Calculated properties

Ta<sub>4</sub>AuGa [I422] | GGA-PBEsol | unit-cell volume (Z = 2) 206.8 Å³
Cd3AlGa2Bi3Te3 [Cc] | r2SCAN+D4 | unit-cell volume (48 atoms) 1594 Å³
TiIrSi<sub>2</sub> [Pmc2<sub>1</sub>] | GGA-PBE | unit-cell volume (8 atoms) 114.8 Å³
LuAgO [P4/nmm] | AM05 | unit-cell volume (Z = 2) 101.7 Å³
BaTiO<sub>2</sub>S [Pmm2] | GGA-PBEsol | unit-cell volume (Z = 1) 86.43 Å³
La<sub>2</sub>NiSiO<sub>6</sub> [P4/mmm] | GGA-PBEsol (remark: not the ground state) | unit-cell volume 107.6 Å³ | number of atoms in the cell 10 | volume per atom 10.76 Å³
BaZnOTe [R3m] | HSE06 hybrid DFT | unit-cell volume (hexagonal axes) 313.0 Å³ | number of formula units Z 3 | volume per atom 26.08 Å³
ordered Ge<sub>0.25</sub>Si<sub>0.75</sub> [Pmn2<sub>1</sub>] | GFN1-xTB (tight binding) | unit-cell volume (8 atoms) 180.3 Å³
PdAuAg2Ga6 [P2] | MACE-MPA-0 (machine-learned potential) | unit-cell volume (Z = 1) 185.3 Å³ | volume per atom 18.53 Å³
ScAg<sub>4</sub> [I4/m] | GGA-PBE | unit-cell volume (Z = 2) 182.6 Å³
Ba3CaZn2 [P4mm] | GGA-PBEsol | unit-cell volume (6 atoms) 222.3 Å³
MgCdHg<sub>2</sub>Te<sub>4</sub> [P-42m] | HISS | unit-cell volume 275.0 Å³ | number of atoms in the cell 8